crystal	space group	method	theoretical density [g cm⁻³]	signed distance to the hull of all other phases (positive above) [meV atom⁻¹]
Rb2MnBr4	I4/mmm	r²SCAN+U+rVV10	3.81	9